DFT results

Calculations on n-type carriers in AgInS2 (AIS) (R-3m, #166) with HSE06+SOC yield a peak relaxation-time-normalized power factor at 300 K of 7.9 ×10¹⁰ W/(m K² s), a peak relaxation-time-normalized power factor at 600 K of 21 ×10¹⁰ W/(m K² s) and a peak relaxation-time-normalized power factor at 900 K of 38 ×10¹⁰ W/(m K² s).
With r2SCAN+SOC, we obtain for n-type carriers in IrSbSe (Pca21, #29) (remark: The undoped crystal's own electrons and holes change the coefficient by 10 μV/K or more up to 10¹⁸ per cm³ at 900 K, and the second set's often at heavier doping and lower temperature too. Those values hang on the gap, and on giving electrons and holes the same relaxation time. r2SCAN usually makes a gap too narrow. HSE06 gives these bands a gap of 1.55 eV) a peak relaxation-time-normalized power factor at 300 K of 6.9 ×10¹⁰ W/(m K² s), a peak relaxation-time-normalized power factor at 600 K of 24 ×10¹⁰ W/(m K² s) and a peak relaxation-time-normalized power factor at 900 K of 47 ×10¹⁰ W/(m K² s).
With r2SCAN+SOC, we obtain for electrons in LiDyO2 (Pnma) a peak relaxation-time-normalized power factor at 300 K of 9.0 ×10¹⁰ W/(m K² s), a peak relaxation-time-normalized power factor at 600 K of 24 ×10¹⁰ W/(m K² s) and a peak relaxation-time-normalized power factor at 900 K of 43 ×10¹⁰ W/(m K² s).
Calculations on mobile holes (h⁺) in TlAlO2 (Fd-3m, #227) with HSE06+SOC yield a peak relaxation-time-normalized power factor at 300 K of 36 ×10¹⁰ W/(m K² s), a peak relaxation-time-normalized power factor at 600 K of 58 ×10¹⁰ W/(m K² s) and a peak relaxation-time-normalized power factor at 900 K of 68 ×10¹⁰ W/(m K² s).
With r2SCAN+SOC, we obtain for mobile holes (h⁺) in CaGa2P2 (P63/mmc, #194) (remark: The undoped crystal's own electrons and holes change the coefficient by 10 μV/K or more up to 10¹⁸ per cm³ at 600 K and up to 10¹⁹ at 900 K, and the second set's often at heavier doping and lower temperature too. Those values hang on the gap, and on giving electrons and holes the same relaxation time. r2SCAN usually makes a gap too narrow. HSE06 gives these bands a gap of 0.76 eV) a peak relaxation-time-normalized power factor at 300 K of 2.3 ×10¹⁰ W/(m K² s), a peak relaxation-time-normalized power factor at 600 K of 6.3 ×10¹⁰ W/(m K² s) and a peak relaxation-time-normalized power factor at 900 K of 11 ×10¹⁰ W/(m K² s).
Calculations on mobile holes (h⁺) in InGa2Sb3 (Cc, #9) with HSE06+SOC yield a peak relaxation-time-normalized power factor at 300 K of 4.0 ×10¹⁰ W/(m K² s), a peak relaxation-time-normalized power factor at 600 K of 12 ×10¹⁰ W/(m K² s) and a peak relaxation-time-normalized power factor at 900 K of 24 ×10¹⁰ W/(m K² s).
With HSE06+SOC, we obtain for mobile holes (h⁺) in Hg2ZnS3 (Cmc21, #36) a peak relaxation-time-normalized power factor at 300 K of 8.0 ×10¹⁰ W/(m K² s), a peak relaxation-time-normalized power factor at 600 K of 27 ×10¹⁰ W/(m K² s) and a peak relaxation-time-normalized power factor at 900 K of 47 ×10¹⁰ W/(m K² s).
With r2SCAN+SOC, we obtain for mobile holes (h⁺) in anti-bixbyite magnesium nitride a peak relaxation-time-normalized power factor at 300 K of 21 ×10¹⁰ W/(m K² s), a peak relaxation-time-normalized power factor at 600 K of 28 ×10¹⁰ W/(m K² s) and a peak relaxation-time-normalized power factor at 900 K of 31 ×10¹⁰ W/(m K² s).
Calculations on n-type carriers in CdZnTeSe (R3m, #160) with r2SCAN+SOC yield a peak relaxation-time-normalized power factor at 300 K of 1.3 ×10¹⁰ W/(m K² s), a peak relaxation-time-normalized power factor at 600 K of 3.5 ×10¹⁰ W/(m K² s) and a peak relaxation-time-normalized power factor at 900 K of 6.4 ×10¹⁰ W/(m K² s).
Calculations on n-type carriers in LiIn(IO3)4 (P-1, #2) with HSE06+SOC yield a peak relaxation-time-normalized power factor at 300 K of 7.2 ×10¹⁰ W/(m K² s), a peak relaxation-time-normalized power factor at 600 K of 15 ×10¹⁰ W/(m K² s) and a peak relaxation-time-normalized power factor at 900 K of 20 ×10¹⁰ W/(m K² s).
Calculations on mobile holes (h⁺) in AgAuAl2O4 (P-6m2, #187) with HSE06+SOC yield a peak relaxation-time-normalized power factor at 300 K of 29 ×10¹⁰ W/(m K² s), a peak relaxation-time-normalized power factor at 600 K of 55 ×10¹⁰ W/(m K² s) and a peak relaxation-time-normalized power factor at 900 K of 76 ×10¹⁰ W/(m K² s).
Calculations on holes in Na3AgO2 (Ibam) with HSE06+SOC yield a peak relaxation-time-normalized power factor at 300 K of 6.7 ×10¹⁰ W/(m K² s), a peak relaxation-time-normalized power factor at 600 K of 21 ×10¹⁰ W/(m K² s) and a peak relaxation-time-normalized power factor at 900 K of 33 ×10¹⁰ W/(m K² s).
Calculations on holes in Ba3SrTi4O12 (I4mm) with HSE06+SOC yield a peak relaxation-time-normalized power factor at 300 K of 13 ×10¹⁰ W/(m K² s), a peak relaxation-time-normalized power factor at 600 K of 29 ×10¹⁰ W/(m K² s) and a peak relaxation-time-normalized power factor at 900 K of 48 ×10¹⁰ W/(m K² s).
With r2SCAN+SOC, we obtain for n-type carriers in CuAu-ordered GaAlN2 a maximum S²σ/τ at 300 K for abs(S) ≥ 100 μV/K of 2.1 ×10¹⁰ W/(m K² s), a maximum S²σ/τ at 600 K for abs(S) ≥ 100 μV/K of 5.9 ×10¹⁰ W/(m K² s) and a maximum S²σ/τ at 900 K for abs(S) ≥ 100 μV/K of 15 ×10¹⁰ W/(m K² s).
With r2SCAN+SOC, we obtain for n-type carriers in Hg3CdS4 (I-42m, #121) (remark: The undoped crystal's own electrons and holes change the coefficient by 10 μV/K or more up to 10¹⁸ per cm³ at 600 K and up to 10¹⁹ at 900 K, and the second set's often at heavier doping and lower temperature too. Those values hang on the gap, and on giving electrons and holes the same relaxation time. r2SCAN usually makes a gap too narrow. HSE06 gives these bands a gap of 0.82 eV) a maximum S²σ/τ at 600 K for abs(S) ≥ 100 μV/K of 2.1 ×10¹⁰ W/(m K² s) and a maximum S²σ/τ at 900 K for abs(S) ≥ 100 μV/K of 4.2 ×10¹⁰ W/(m K² s).
With HSE06+SOC, we obtain for mobile holes (h⁺) in GeF2 (germanium difluoride) (P212121, #19) a peak relaxation-time-normalized power factor at 300 K of 5.8 ×10¹⁰ W/(m K² s), a peak relaxation-time-normalized power factor at 600 K of 15 ×10¹⁰ W/(m K² s) and a peak relaxation-time-normalized power factor at 900 K of 24 ×10¹⁰ W/(m K² s).
Calculations on mobile holes (h⁺) in Ga2MoO6 (P42/mnm, #136) with r2SCAN+SOC (remark: The undoped crystal's own electrons and holes change the coefficient by 10 μV/K or more up to 10¹⁸ per cm³ at 900 K, and the second set's often at heavier doping and lower temperature too. Those values hang on the gap, and on giving electrons and holes the same relaxation time. r2SCAN usually makes a gap too narrow. HSE06 gives these bands a gap of 2.00 eV) yield a peak relaxation-time-normalized power factor at 300 K of 5.4 ×10¹⁰ W/(m K² s), a peak relaxation-time-normalized power factor at 600 K of 14 ×10¹⁰ W/(m K² s) and a peak relaxation-time-normalized power factor at 900 K of 24 ×10¹⁰ W/(m K² s).
With r2SCAN+SOC, we obtain for electrons in Li2BaMg(PO4)2 (P-3) a peak relaxation-time-normalized power factor at 300 K of 13 ×10¹⁰ W/(m K² s), a peak relaxation-time-normalized power factor at 600 K of 36 ×10¹⁰ W/(m K² s) and a peak relaxation-time-normalized power factor at 900 K of 54 ×10¹⁰ W/(m K² s).
Calculations on holes in MgHgS2 (Cm) with r2SCAN+SOC yield a maximum S²σ/τ at 300 K for abs(S) ≥ 100 μV/K of 8.0 ×10¹⁰ W/(m K² s).
Calculations on n-type carriers in rocksalt magnesium selenide with r2SCAN+SOC yield a peak relaxation-time-normalized power factor at 300 K of 7.2 ×10¹⁰ W/(m K² s), a peak relaxation-time-normalized power factor at 600 K of 20 ×10¹⁰ W/(m K² s) and a peak relaxation-time-normalized power factor at 900 K of 36 ×10¹⁰ W/(m K² s).
With r2SCAN+SOC, we obtain for n-type carriers in Li2O (lithia) (P42/mnm, #136) a peak relaxation-time-normalized power factor at 300 K of 6.8 ×10¹⁰ W/(m K² s), a peak relaxation-time-normalized power factor at 600 K of 19 ×10¹⁰ W/(m K² s) and a peak relaxation-time-normalized power factor at 900 K of 34 ×10¹⁰ W/(m K² s).
With HSE06+SOC, we obtain for electrons in GaSiS3 (P-31m) a peak relaxation-time-normalized power factor at 300 K of 12 ×10¹⁰ W/(m K² s), a peak relaxation-time-normalized power factor at 600 K of 32 ×10¹⁰ W/(m K² s) and a peak relaxation-time-normalized power factor at 900 K of 53 ×10¹⁰ W/(m K² s).
Calculations on n-type carriers in PrPdP (P63/mmc, #194) with r2SCAN+SOC (remark: The undoped crystal's own electrons and holes change the coefficient by 10 μV/K or more up to 10²¹ per cm³ at 300 K, up to 10²¹ at 600 K and up to 10²¹ at 900 K, and the second set's often at heavier doping and lower temperature too. Those values hang on the overlap, and on giving electrons and holes the same relaxation time. r2SCAN can close a real gap. In the DFT code and without spin-orbit coupling, HSE06 gives these bands no gap) yield a peak relaxation-time-normalized power factor at 300 K of 0.61 ×10¹⁰ W/(m K² s), a peak relaxation-time-normalized power factor at 600 K of 2.5 ×10¹⁰ W/(m K² s) and a peak relaxation-time-normalized power factor at 900 K of 5.0 ×10¹⁰ W/(m K² s).
With r2SCAN+SOC, we obtain for holes in FeSi-type OsSi (P213) (remark: The undoped crystal's own electrons and holes change the coefficient by 10 μV/K or more up to 10¹⁸ per cm³ at 300 K, up to 10²⁰ at 600 K and up to 10²⁰ at 900 K, and the second set's often at heavier doping and lower temperature too. Those values hang on the gap, and on giving electrons and holes the same relaxation time. HSE06 gives these bands a gap of 0.77 eV) a peak relaxation-time-normalized power factor at 300 K of 11 ×10¹⁰ W/(m K² s), a peak relaxation-time-normalized power factor at 600 K of 24 ×10¹⁰ W/(m K² s) and a peak relaxation-time-normalized power factor at 900 K of 38 ×10¹⁰ W/(m K² s).